First-principles data

1. calcium vanadium oxide CaV4O6 (No. 11): r2SCAN+U formation energy of a surface O vacancy 4.92 eV